DFT results

crystal, space group, case, method, result
BaMg₄Au₄, P4₂/nmc, -, DFT (r2SCAN), bare intraband plasma frequency ħω_p 4.38 eV; energy of the lowest-lying plasmon 8.05 eV; Q_LSP (−ε′/ε″) at 633 nm 1.1; fraction of incident sunlight absorbed by an opaque specimen 28 %; light transmittance τv of a 10 nm layer 34 %; spectral width of the indefinite-permittivity range 0.00 eV
Cs4Fe5Ge4Si3O24, P-1, element: Fe, DFT (r2SCAN), ⁵⁷Fe ΔδIS (max − min over sites) 0.40 mm/s; ⁵⁷Fe Mössbauer quadrupole splitting ΔEQ 0.82 mm/s